Formula & Space group & Functional & Remark & Result \\
\hline
As4 P1 Sc5 & Immm & PET-OMat-S (machine-learned potential) & - & conventional cell volume 406.0 Å³; number of formula units Z 2; volume per atom 20.30 Å³ \\
Bi1 Na1 Se2 & P4/mmm & AM05 & - & conventional cell volume 102.2 Å³; number of atoms in the cell 4; volume per atom 25.56 Å³ \\
N2 Ta1 Ti1 & P-6 & DFT (PBE) & - & conventional cell volume 131.7 Å³; number of atoms in the cell 12 \\
Al1 C1 Nb3 & Pm-3m & DFT (PBEsol) & - & conventional cell volume (5 atoms) 77.41 Å³ \\
Hf1 Ni1 Zr1 & Fmmm & DFT (r2SCAN) & - & conventional cell volume 432.0 Å³; number of atoms in the cell 24 \\
orthorhombic GeS & Pnma & rev-vdW-DF2 & - & conventional cell volume (8 atoms) 167.3 Å³ \\
Ba2SnPbS4 & P21 & DFT-LDA & - & conventional cell volume 443.5 Å³; number of formula units Z 2 \\
C1 Te2 & Pbcn & DFT-LDA & - & conventional cell volume 369.8 Å³; number of atoms in the cell 12 \\
Na7 Pt4 Sb1 & R3 & PET-MAD-S 1.6 (machine-learned potential) & - & conventional cell volume (hexagonal axes) 917.5 Å³; number of formula units Z 3 \\
Cu1 O2 Sc1 & C2/m & MS-B86bl & - & conventional cell volume 105.4 Å³; number of formula units Z 2 \\
Li2 S4 W1 & I-42m & rev-vdW-DF2 & - & conventional cell volume 338.0 Å³; number of atoms in the cell 14 \\
C$_{12}$H$_{24}$CoN$_{18}$O$_{10}$ & P-1 & r2SCAN+rVV10 & - & conventional cell volume (65 atoms) 622.7 Å³ \\
Au2 La3 & Fmmm & r2SCAN+D3(BJ)-ATM & - & conventional cell volume 559.3 Å³; number of formula units Z 4 \\
Cd1 Se1 & R3m & hybrid DFT (HSE06) & - & conventional cell volume (hexagonal axes) 522.0 Å³; number of formula units Z 9 \\
As1 Sc3 Te3 & P2$_1$/m & DFT (PBEsol) & - & conventional cell volume (14 atoms) 357.3 Å³; volume per atom 25.52 Å³ \\
Pb1 Pd1 S1 & Pca2$_1$ & BEEF-vdW & - & conventional cell volume (Z = 4) 264.6 Å³ \\
C1 Hf6 N5 & Cmmm & PET-MAD-S 1.6 (machine-learned potential) & - & conventional cell volume 282.7 Å³; number of atoms in the cell 24 \\
Cd2 Hg1 Mg2 Se5 & Imm2 & hybrid DFT (HSE06) & - & conventional cell volume (20 atoms) 559.7 Å³ \\
K1 O9 Sr2 Ta3 & P6$_3$/mmc & DFT (r2SCAN) & - & conventional cell volume (30 atoms) 402.9 Å³; volume per atom 13.43 Å³ \\
Cu2 Ta1 & P6/mmm & PET-OMat-S (machine-learned potential) & - & conventional cell volume 41.47 Å³; number of atoms in the cell 3; volume per atom 13.82 Å³ \\
Pd1 Pt3 Se5 Te3 & R3 & MACE-MPA-0 (machine-learned potential) & - & conventional cell volume (hexagonal axes) 785.0 Å³; number of formula units Z 3 \\
Al & Fm-3m & DFT (PBEsol) & doubtful & conventional cell volume (4 atoms) 64.75 Å³; volume per atom 16.19 Å³ \\
Al1 F4 In1 & C2/c & PET-MAD-S 1.6 (machine-learned potential) & - & conventional cell volume 318.9 Å³; number of formula units Z 4 \\
Pb2GeSi9 & P3m1 & hybrid DFT (HSE06) & - & conventional cell volume 275.8 Å³; number of formula units Z 1; volume per atom 22.98 Å³ \\
L10 PtFe & - & PET-OMat-S (machine-learned potential) & not the ground state & conventional cell volume 26.01 Å³; number of atoms in the cell 2 \\
Er1 I6 K1 Sn1 & P312 & r2SCAN+rVV10 & - & conventional cell volume (9 atoms) 396.0 Å³; volume per atom 44.00 Å³ \\
LiSr2PdH6 & P4/mmm & DFT (r2SCAN) & - & conventional cell volume (10 atoms) 113.3 Å³ \\
Ge1 Ir1 Ni1 O6 & P-31c & r2SCAN+U & - & conventional cell volume (18 atoms) 185.4 Å³ \\
Ru1 Se2 & Pa-3 & hybrid DFT (HSE06) & - & conventional cell volume (12 atoms) 208.8 Å³ \\
Cs4 Ga12 Hg1 P4 Sb6 & I-43m & hybrid DFT (HSE06) & - & conventional cell volume (Z = 2) 1382 Å³; volume per atom 25.60 Å³ \\
O8 Rh1 Sr4 Ta1 & C2/m & DFT (r2SCAN) & - & conventional cell volume (28 atoms) 397.5 Å³ \\
N2 S1 Zr2 & Immm & revPBE & - & conventional cell volume 174.9 Å³; number of atoms in the cell 10 \\